Calculated properties

DFT-LDA predicts that Nb$_2$Co$_3$Zn$_2$ intermetallic (space group #166) (ferromagnetic order) (remark: doubtful: it includes the strain energy of another functional's geometry) has a formation energy of -0.17 eV per atom. r2SCAN meta-GGA gives Ti$_2$MoZn intermetallic (space group #123) a formation energy of -0.21 eV per atom. HSE06 hybrid DFT predicts that Ge$_2$HfZrO$_6$ (space group #7) (2/2 superlattice) has a formation energy of -2.58 eV per atom. r2SCAN+U+rVV10 predicts that Sr2NiF6 (space group Pbca) has a formation energy of -3.59 eV per atom. r2SCAN meta-GGA predicts that CdZn$_2$STe$_2$ (space group #21) has a formation energy of -0.47 eV per atom. DFT-LDA gives Zr$_2$Ir$_2$SnAl intermetallic (space group #187) (remark: doubtful: it includes the strain energy of another functional's geometry) a formation energy of -0.71 eV per atom. r2SCAN meta-GGA predicts that the sodium calcium uranium nitride Na$_4$CaU$_3$N$_8$ (space group #166) has a formation energy of -1.18 eV per atom. optB86b-vdW gives the barium oxide Ba$_4$O$_3$ (space group #166) a formation energy of -2.31 eV per atom. PBE+D3 gives BaV$_2$O$_5$(SeO$_3$) (space group #62) a formation energy of -2.16 eV per atom. DFT (PBEsol) predicts that ZrPt2Ni (space group I4/mmm) has a formation energy of -0.85 eV per atom. HSE06 hybrid DFT gives the zinc lanthanum vanadium oxide ZnLa$_2$VO$_6$ (space group #148) a formation energy of -2.92 eV per atom. r2SCAN meta-GGA gives the hafnium gallium nitride Hf$_3$GaN$_2$ (space group #71) a formation energy of -1.11 eV per atom. r2SCAN+U gives CuPdO2 (space group Pmna) a formation energy of -0.77 eV per atom. r2SCAN+U gives the vanadium molybdenum fluoride VMoF$_6$ (space group #148) a formation energy of -3.00 eV per atom. TPSS gives Y$_4$PSe$_2$Te (space group #10) a formation energy of -1.78 eV per atom. r2SCAN meta-GGA predicts that the manganese iron phosphide MnFeP$_2$ (space group #26) has a formation energy of -0.50 eV per atom.